First-principles data

Crystal	Symmetry	Functional	N(EF) [per eV per atom]
CuSrBaGe2Si	Fmmm	r2SCAN	0.15